FePd7 (Fm-3m), +2.25% (110) biaxial strain, out-of-plane dimension fixed; PBEsol; average nearest-neighbor distance: 2.724 Å; shortest Fe–neighbor distance in the first coordination shell: 2.724 Å; maximum first-shell bond length around iron: 2.785 Å